Simulation summary

compound, symmetry, case, functional, remark, result, expt.
HfCuCsSe2S, "Cmcm, no. 63", -, r²SCAN+rVV10, -, effective mass of electrons along the crystallographic a axis 0.22 m0; c-axis electron effective mass 3.5 m0; me*[010] 12 m0, -
Ni5Nb, "F-43m, no. 216", -, SCAN, -, mean density of states in a window of roughly ±0.2 eV centred on EF 0.711 states/eV per atom, -
Ti3V2W(PO4)6, R3, -, r²SCAN+U, -, volume 12 Å3/atom, -
SiGe, P3m1, at 6 GPa, GFN1-xTB (tight binding), -, theoretical E_gap 0.3 eV, "Si0.5Ge0.5 (alloy, amorphous): optical gap 1.45 eV (film, hydrogenated a-Si,Ge:H, about 50 at.% Ge, glow discharge, Tauc plot)"
HfMnSe4, "P2/m, no. 10", -, DFT-HSE06, -, theoretical E_gap 0.2 eV, -
FeNb3Ta4, "P4/mmm, no. 123", -, DFT-r2SCAN, -, DOS at EF with SOC 1.07 per eV per atom; E_coh (SOC) 6.71 eV/atom, -
Pnma CoB(110) on P-1 Ca2V2O7(001), -, -, r²SCAN+rVV10, this method failed a lab check: work of separation, work of separation W_sep 1.60 J m-2, -
CdNa2STe, "P3m1, no. 156", -, rVV10, -, Debye temperature ΘD from the average sound velocity 206.5 K, -